Within HSE06, In2TeO6 (space group P42/mnm) (carriers: electrons, level: amset-hse06, length: 40, thickness: 5, oxide: 1.5, gates: 1, supply: 1, off: -10) is found to have a sub-threshold swing S of the n-type device of 63 mV per decade, a NMOS DIBL of 18 mV/V, an electron mobility along the channel of 222 cm2/V·s and a channel electron scattering rate Γ_POP due to polar optical phonons of 35.3 per ps.
TlCuScBr6 (space group C2) was studied in r²SCAN+rVV10 shifted to the HSE06 gap, where its principal refractive index at 589 nm (axis inclined 22° to c) equals 1.70, its refractive index along the b axis at 589 nm equals 1.89 and its refractive index at 589 nm in a direction 20° from the a axis equals 2.10.